Computed values

formula  symmetry  functional  remark  net moment [μB per formula unit]
tetragonal UMn₂Sn₂  I4/mmm, tetragonal  DFT (PBEsol)  not the ground state  7.17
monoclinic NH₄Se₂Br₃  C2, monoclinic  r²SCAN+D4  -  0.00
orthorhombic VTiO₄  Cmmm, orthorhombic  HSE06 hybrid DFT  -  1.00
Ni2NbAl  Fm-3m  r²SCAN0  -  0.13
monoclinic Ti₈C₄N₃  C2/m, monoclinic  DFT (PBEsol)  -  0.00
tetragonal Ba₂OTe  P4/nmm, tetragonal  r2SCAN meta-GGA  -  0.00
tetragonal Fe₅Ni₃  I4/mmm, tetragonal  BLYP  another spin order may be lower  15.20
NiPt3  Pmmm  BLYP  -  1.30
MgGeAs2  P3m1  r²SCAN+rVV10  -  0.00
Sn2GeTe3  Pnma  r2SCAN meta-GGA  -  0.00
Zr4TiNi  P4/mcc  r2SCAN meta-GGA  -  1.05
zinc-blende CoO  F4̄3m, cubic  r2SCAN meta-GGA  -  0.00
rhombohedral NaOH  R3m, rhombohedral  r²SCAN+D3  -  0.00
monoclinic IrAg₂Co₃  P2/m, monoclinic  PBEsol+SOC  another spin order may be lower  5.97
monoclinic BaReOs₃Si₄  P2₁/m, monoclinic  r2SCAN meta-GGA  -  0.00
LuAuSn  F-43m  r2SCAN meta-GGA  -  0.00
Li2CuNi2O5  Cm  r2SCAN meta-GGA  -  0.00
hexagonal HfZr  P6̄m2, hexagonal  r2SCAN meta-GGA  -  0.00
Li5AgHg3Sb4  P-4m2  r²SCAN+rVV10  -  0.00
monoclinic Co₃GeSe₅  P2/m, monoclinic  r2SCAN meta-GGA  -  1.09
SrCoO2F  Pmmm  r²SCAN+U  -  0.00
rhombohedral MnNiTe  R3m, rhombohedral  DFT (PBEsol)  -  0.00
rhombohedral PaCo₁₂B₆  R3̄m, rhombohedral  r2SCAN meta-GGA  -  8.7
Y7Sc24NbO48  R-3  r2SCAN meta-GGA  the magnetic order is undecided  2.00